Simulation summary

At the PET-OMAD-S (machine-learned potential) level, Ru4CuAl5 [#123] shows a unit-cell volume of 131.0 Å³ and a number of formula units Z of 1. At the rVV10 level, H2InCl5 [P1] shows a unit-cell volume of 186.9 Å³ and a number of atoms in the cell of 8. At the HSE06 level, Cd2La2Sb2N [#139] shows a unit-cell volume (Z = 2) of 359.9 Å³ and a volume per atom of 25.71 Å³. According to r²SCAN+rVV10, BaAg2SnTe4 [I222] has a unit-cell volume (16 atoms) of 536.0 Å³ and a volume per atom of 33.50 Å³. At the PBEsol level, NiPt [#166] shows a unit-cell volume (hexagonal axes) of 78.21 Å³ and a number of formula units Z of 3. According to MACE-MPA-0 (machine-learned potential), Pb6S2Se3Te [#10] has a unit-cell volume of 361.0 Å³, a number of atoms in the cell of 12 and a volume per atom of 30.08 Å³. At the r2SCAN level, Rh5BeAl4 [#123] shows a unit-cell volume of 126.8 Å³, a number of formula units Z of 1 and a volume per atom of 12.68 Å³. At the r2SCAN level, MnNiIrGa [#119] shows a unit-cell volume of 103.9 Å³, a number of formula units Z of 2 and a volume per atom of 12.99 Å³. At the r2SCAN level, Mg2Ni5CuB [#107] shows a unit-cell volume of 203.9 Å³ and a number of formula units Z of 2. According to HSE06, Sc4CS3 [#139] has a unit-cell volume (Z = 2) of 262.9 Å³ and a volume per atom of 16.43 Å³. According to PBEsol, V3P [#82] has a unit-cell volume (Z = 8) of 399.7 Å³. According to SevenNet-0 (machine-learned potential), MgHf2O5 [#63] has a unit-cell volume (32 atoms) of 432.1 Å³ and a volume per atom of 13.50 Å³. According to r2SCAN, VRhIr [#63] has a unit-cell volume (Z = 4) of 163.6 Å³. At the r2SCAN level, MoCo5 [#65] shows a unit-cell volume of 136.0 Å³ and a number of formula units Z of 2. At the r2SCAN level, Zn3Mg3Se5Te [P3m1] shows a unit-cell volume of 306.2 Å³ and a number of formula units Z of 1. At the PBEsol level, NaAgCl2 [P4/mmm] shows a unit-cell volume (4 atoms) of 83.02 Å³ and a volume per atom of 20.76 Å³.